Simulation summary

- Ag4ZnIn2 in C2/m: r²SCAN energy above the convex hull 65 meV atom⁻¹, cohesive energy 2.53 eV per atom, electronic density of states at the Fermi level N(EF) 0.27 per eV per atom, Sommerfeld constant without mass enhancement 4.41 mJ/(mol K²), crystallographic density Dx 8.97 g cm⁻³
- Er5Si3 in P6_3/mcm: r²SCAN energy above the convex hull 0.0 meV atom⁻¹, electronic density of states at the Fermi level N(EF) 0.47 per eV per atom, Sommerfeld constant without mass enhancement 8.88 mJ/(mol K²), crystallographic density Dx 8.12 g cm⁻³ [experiment: density 8.267 g/cm³ (X-ray)]
- Ag4Au8Sb in Pmm2: r²SCAN energy above the convex hull 71 meV atom⁻¹, cohesive energy 3.18 eV per atom, electronic density of states at the Fermi level N(EF) 0.28 per eV per atom, Sommerfeld constant without mass enhancement 8.5 mJ/(mol K²), crystallographic density Dx 14.43 g cm⁻³, energy of formation including the spin-orbit interaction 0.010 eV per atom
- Mg2Ga4Al in I4/mmm: r²SCAN energy above the convex hull 19 meV atom⁻¹, cohesive energy 2.73 eV per atom, electronic density of states at the Fermi level N(EF) 0.24 per eV per atom, Sommerfeld constant without mass enhancement 3.92 mJ/(mol K²), crystallographic density Dx 4.50 g cm⁻³
- LaRh5Sb2 in Immm: r²SCAN energy above the convex hull 73 meV atom⁻¹, cohesive energy 5.07 eV per atom, electronic density of states at the Fermi level N(EF) 0.65 per eV per atom, Sommerfeld constant without mass enhancement 12.32 mJ/(mol K²), crystallographic density Dx 9.98 g cm⁻³, energy of formation including the spin-orbit interaction -0.538 eV per atom
- Mg2Ni2In in Immm: r²SCAN energy above the convex hull 39 meV atom⁻¹, cohesive energy 3.18 eV per atom, electronic density of states at the Fermi level N(EF) 0.43 per eV per atom, Sommerfeld constant without mass enhancement 5.05 mJ/(mol K²), crystallographic density Dx 5.69 g cm⁻³
- La4ScIn3 in I4/mmm: r²SCAN energy above the convex hull 95 meV atom⁻¹, cohesive energy 3.81 eV per atom, electronic density of states at the Fermi level N(EF) 0.91 per eV per atom, Sommerfeld constant without mass enhancement 17.20 mJ/(mol K²), crystallographic density Dx 6.45 g cm⁻³
- HfV6Ge6 in P6/mmm: r²SCAN energy above the convex hull 0.0 meV atom⁻¹, cohesive energy 4.89 eV per atom, electronic density of states at the Fermi level N(EF) 0.41 per eV per atom, Sommerfeld constant without mass enhancement 12.5 mJ/(mol K²), crystallographic density Dx 7.92 g cm⁻³, energy of formation including the spin-orbit interaction -0.456 eV per atom
- Sc2Co3 in Immm: r²SCAN energy above the convex hull 66 meV atom⁻¹, cohesive energy 4.66 eV per atom, electronic density of states at the Fermi level N(EF) 0.61 per eV per atom, Sommerfeld constant without mass enhancement 7.20 mJ/(mol K²), crystallographic density Dx 5.77 g cm⁻³
- VAsTe in Immm: r²SCAN energy above the convex hull 144 meV atom⁻¹, cohesive energy 3.62 eV per atom, electronic density of states at the Fermi level N(EF) 0.31 per eV per atom, Sommerfeld constant without mass enhancement 2.19 mJ/(mol K²), crystallographic density Dx 7.02 g cm⁻³, energy of formation including the spin-orbit interaction -0.343 eV per atom
- Ca2Ag3Al5 in P-4m2: r²SCAN energy above the convex hull 101 meV atom⁻¹, cohesive energy 3.29 eV per atom, electronic density of states at the Fermi level N(EF) 0.42 per eV per atom, Sommerfeld constant without mass enhancement 9.8 mJ/(mol K²), crystallographic density Dx 4.30 g cm⁻³
- LaNiPdSn2 in P4/nmm: r²SCAN energy above the convex hull 0.0 meV atom⁻¹, cohesive energy 4.57 eV per atom, electronic density of states at the Fermi level N(EF) 0.56 per eV per atom, Sommerfeld constant without mass enhancement 6.55 mJ/(mol K²), crystallographic density Dx 8.43 g cm⁻³, energy of formation including the spin-orbit interaction -0.733 eV per atom